DFT results

ZrSb$_{2}$O$_{6}$F$_{2}$ (P$\bar{3}$m1)
functional: rVV10
lowest optical phonon at the zone centre (negative if imaginary): -42.02 cm⁻¹

C$_{3}$H$_{14}$Cl$_{5}$N (Cc)
functional: r²SCAN+rVV10
distance to the next valence band: 0.00 eV

NiAs-type MgPo (P6$_{3}$/mmc)
functional: r²SCAN+rVV10
calculated band gap: 0.92 eV

Rb$_{2}$K$_{2}$Sr$_{3}$CaSb$_{4}$ (Fmm2)
functional: DFT-LDA
hole mass (harmonic mean over directions): 0.905 m_e